We ran r²SCAN on CrP2O8 (C2/c) and found that its depth of the other spin channel's band edge below the valence band maximum is 0.73 eV and its absolute difference between majority- and minority-spin CBM energies is 1.86 eV. We ran r²SCAN+U on CsBe2UCl8 (R-3, No. 148) and found that its depth of the other spin channel's band edge below the valence band maximum is 1.96 eV and its absolute difference between majority- and minority-spin CBM energies is 0.73 eV. We ran r²SCAN+U on TlSn2VF8 (P-1) and found that its depth of the other spin channel's band edge below the valence band maximum is 0.47 eV and its absolute difference between majority- and minority-spin CBM energies is 0.73 eV. We ran r²SCAN on cryolite-type Na3CuF6 (P21/c, No. 14) and found that its depth of the other spin channel's band edge below the valence band maximum is 0.50 eV and its absolute difference between majority- and minority-spin CBM energies is 4.98 eV. When RbK2Gd(AsO4)2 (P-3m1, No. 164) is calculated with r²SCAN, the depth of the other spin channel's band edge below the valence band maximum is 0.07 eV and the absolute difference between majority- and minority-spin CBM energies is 0.10 eV. We ran r²SCAN+U on NiP4O12 (C2/c, No. 15) and found that its depth of the other spin channel's band edge below the valence band maximum is 0.37 eV and its absolute difference between majority- and minority-spin CBM energies is 0.47 eV. We ran r²SCAN+U+rVV10 on SrMnCl6 (C2/c, No. 15) and found that its depth of the other spin channel's band edge below the valence band maximum is 0.04 eV and its absolute difference between majority- and minority-spin CBM energies is 1.84 eV. When MgMn5FeO12 (P1, No. 1) is calculated with r²SCAN+U+rVV10, the depth of the other spin channel's band edge below the valence band maximum is 0.92 eV and the absolute difference between majority- and minority-spin CBM energies is 0.98 eV. We ran r²SCAN+U on PbGaNpCl6 (P-31c, No. 163) and found that its depth of the other spin channel's band edge below the valence band maximum is 1.04 eV and its absolute difference between majority- and minority-spin CBM energies is 0.35 eV. When Rb2KEuF6 (P21/c, No. 14) is calculated with r²SCAN, the depth of the other spin channel's band edge below the valence band maximum is 2.01 eV and the absolute difference between majority- and minority-spin CBM energies is 3.73 eV. When SrV6O11 (Cc, No. 9) is calculated with r²SCAN+U, the depth of the other spin channel's band edge below the valence band maximum is 0.03 eV and the absolute difference between majority- and minority-spin CBM energies is 0.81 eV. We ran r²SCAN+U on Fe3TiSb2(PO4)6 (P1) and found that its depth of the other spin channel's band edge below the valence band maximum is 1.74 eV and its absolute difference between majority- and minority-spin CBM energies is 0.02 eV. When YbGeF7 (P21, No. 4) is calculated with r²SCAN, the depth of the other spin channel's band edge below the valence band maximum is 0.94 eV and the absolute difference between majority- and minority-spin CBM energies is 4.61 eV. We ran r²SCAN+U on Mn2FeSnO6 (P1, No. 1) and found that its depth of the other spin channel's band edge below the valence band maximum is 1.46 eV and its absolute difference between majority- and minority-spin CBM energies is 1.34 eV. We ran r²SCAN+U on RbAc2CoO5 (P4/mbm, No. 127) and found that its depth of the other spin channel's band edge below the valence band maximum is 0.02 eV and its absolute difference between majority- and minority-spin CBM energies is 0.05 eV. When Cs2TaCl6 (Fm-3m, No. 225) is calculated with r²SCAN+rVV10, the depth of the other spin channel's band edge below the valence band maximum is 3.15 eV and the absolute difference between majority- and minority-spin CBM energies is 0.39 eV.